Simulation summary

γ-indium monoselenide (R3m, rhombohedral) / r²SCAN+D3(BJ) / unit-cell volume (hexagonal axes): 354.9 Å³ / number of atoms in the cell: 12
InBN2 (P3m1) / LAK / volume of the unit cell: 43.73 Å³ / number of atoms in the cell: 4
Al6 Ga2 Ni1 (P-62m, hexagonal) / PET-OMat-S (machine-learned potential) / unit cell volume: 145.4 Å³ / number of atoms in the cell: 9 / volume per atom: 16.15 Å³
Br5 Mn1 Rb3 (I4/mcm, tetragonal) / r²SCAN+U+rVV10 / unit cell volume: 1240 Å³ / number of formula units Z: 4
hexagonal tungsten mononitride (P-6m2, hexagonal) / PBE / unit cell volume: 20.70 Å³ / number of formula units Z: 1
Au5 La3 (Fdd2, orthorhombic) / r2SCAN / conventional cell volume (Z = 8): 1621 Å³
K2LaAtO6 (Fm-3m) / r2SCAN / unit cell volume: 656.4 Å³ / number of atoms in the cell: 40
Ba1 Pd1 Te1 (I41md, tetragonal) / r2SCAN / volume of the conventional unit cell (12 atoms): 355.2 Å³
Y19Ir4In17 (P4/m) / r2SCAN / volume of the conventional unit cell: 1012 Å³ / number of atoms in the cell: 40
AlAsO3 (R-3) / r²SCAN+rVV10 / cell volume (hexagonal axes, Z = 6): 369.9 Å³ / volume per atom: 12.33 Å³
GdMoO4 (C2/c) / r²SCAN+U / unit cell volume (24 atoms): 301.4 Å³
Li1 Mg1 Na1 Te2 (Cm, monoclinic) / PET-MAD-S 1.6+D3(BJ) (machine-learned potential) / cell volume V: 270.5 Å³ / number of formula units Z: 2
O20 Sn3 Ta7 (C2/c, monoclinic) / r2SCAN / conventional cell volume: 1547 Å³ / number of atoms in the cell: 120
Cu1 Ni14 Ru1 (Amm2, orthorhombic) / r2SCAN / volume of the conventional unit cell: 347.2 Å³ / number of atoms in the cell: 32
Cl8 Pb3 V1 (C222, orthorhombic) / r²SCAN+U+rVV10 / conventional cell volume (Z = 2): 752.6 Å³
Al2 Bi1 Na1 O6 (R3, rhombohedral) / r2SCAN / unit cell volume (hexagonal axes, Z = 3): 318.6 Å³
Hf1 Nb4 (C2/m, monoclinic) / PET-OMAD-S (machine-learned potential) / unit-cell volume: 182.2 Å³ / number of formula units Z: 2 / volume per atom: 18.22 Å³
CuAu-ordered copper indium sulfide / HSE06 / unit cell volume: 86.08 Å³ / number of formula units Z: 1 / volume per atom: 21.52 Å³
pyrite-type iridium diselenide / PET-MAD-S 1.6 (machine-learned potential) / unit cell volume (Z = 4): 222.1 Å³
Al2 In1 Mg1 Sr1 (Imm2, orthorhombic) / TPSS / cell volume: 247.9 Å³ / number of formula units Z: 2
CdCl2 (cadmium chloride) (P-3m1, trigonal) / PBE+D3(BJ) / volume of the unit cell (9 atoms): 226.4 Å³
Nb14WSb (Cmmm) / r2SCAN / unit cell volume (32 atoms): 576.6 Å³
Co2Ni2AsP (Imma) / MACE-MPA-0 (machine-learned potential) / unit cell volume: 285.1 Å³ / number of formula units Z: 4
ZrNiCuSi2 (I-4m2) / r2SCAN / volume of the conventional unit cell: 138.6 Å³ / number of formula units Z: 2
Br1 Eu2 F2 I1 (P21/m, monoclinic) / r²SCAN+rVV10 / cell volume V (12 atoms): 280.1 Å³ / volume per atom: 23.34 Å³
Cu1 Ta2 (I4/mmm, tetragonal) / PET-OMat-S (machine-learned potential) / cell volume V (Z = 2): 97.47 Å³
Cu2PF (P-4m2) / PET-MAD-S 1.6 (machine-learned potential) / conventional cell volume (4 atoms): 55.58 Å³
Al2 Cu1 N4 P1 (I-42m, tetragonal) / r²SCANh / unit cell volume (16 atoms): 158.6 Å³ / volume per atom: 9.910 Å³
Al1 Si2 Y2 (Immm, orthorhombic) / LDA / unit-cell volume (10 atoms): 193.0 Å³
Fe1 Ni1 Rh2 (P-6m2, hexagonal) / PBEsol (remark: doubtful) / unit cell volume: 48.05 Å³ / number of formula units Z: 1 / volume per atom: 12.01 Å³
Se (C2/m) / PBE+D3(BJ) / unit-cell volume (6 atoms): 131.7 Å³
AgSbO3 (silver antimonate) (C2/m, monoclinic) / r²SCAN-L / volume of the unit cell: 285.4 Å³ / number of formula units Z: 4 / volume per atom: 14.27 Å³